Simulation summary

Calculations on Cd3SnS2Te2 [P4/mmm] with r²SCAN yield a unit cell volume of 203.8 Å³ and a number of formula units Z of 1. With MACE-MPA-0 (machine-learned potential), we obtain for rhombohedral Au1 In1 O2 [R$\bar{3}$m] a cell volume V (hexagonal axes, Z = 3) of 186.8 Å³. With rVV10, we obtain for orthorhombic C2 N2 Te3 [Pnma] a conventional cell volume (Z = 4) of 714.1 Å³ and a volume per atom of 25.50 Å³. Calculations on tetragonal Co2 Pd3 Si10 [I4/mmm] with PBEsol yield a volume of the unit cell of 429.4 Å³ and a number of atoms in the cell of 30. With SCAN, we obtain for rhombohedral B2 Ga2 N5 Y1 [R3m] a cell volume V (hexagonal axes) of 308.2 Å³ and a number of atoms in the cell of 30. Calculations on Cu2ZnHfTe4 [P-42m] with HSEsol yield a unit cell volume (Z = 1) of 219.0 Å³ and a volume per atom of 27.38 Å³. With LDA, we obtain for tetragonal La1 Lu1 O8 V2 [I$\bar{4}$m2] a cell volume V of 319.4 Å³ and a number of atoms in the cell of 24. Calculations on monoclinic Ge1 Nb1 Si2 Ti2 [P2/m] with r²SCAN yield a unit cell volume (6 atoms) of 93.36 Å³. With r²SCAN, we obtain for orthorhombic B8 Nb2 Pb1 Sn1 Ta6 [Imm2] a volume of the conventional unit cell of 471.6 Å³ and a number of atoms in the cell of 36. With MS-B86bl, we obtain for monoclinic Ag1 Au1 Co1 Y8 [Cm] a unit cell volume of 591.4 Å³, a number of formula units Z of 2 and a volume per atom of 26.88 Å³. With r²SCAN, we obtain for monoclinic Co1 Nb5 [P2/m] a cell volume of 99.85 Å³, a number of atoms in the cell of 6 and a volume per atom of 16.64 Å³. Calculations on orthorhombic Hg2 O1 [Cmcm] with r2SCAN+rVV10 yield a cell volume of 230.5 Å³ and a number of atoms in the cell of 12. Calculations on tetragonal Bi1 Ge1 Sb1 Te4 [I$\bar{4}$m2] with PBE yield a volume of the unit cell of 464.4 Å³ and a number of formula units Z of 2. With PET-MAD-S 1.6 (machine-learned potential), we obtain for trigonal Lu2 O9 Sc3 Y1 [P3m1] a unit cell volume (Z = 1) of 179.7 Å³ and a volume per atom of 11.98 Å³. With r2SCAN+rVV10, we obtain for SnGe3(SeO3)8 [R-3] a unit cell volume (hexagonal axes) of 1449 Å³, a number of formula units Z of 3 and a volume per atom of 13.42 Å³. Calculations on orthorhombic Ca3 Pd2 [Immm] with HISS (remark: doubtful: it relaxed to a cell whose proportions differ from the given one's by over 8%) yield a unit cell volume (Z = 2) of 269.6 Å³.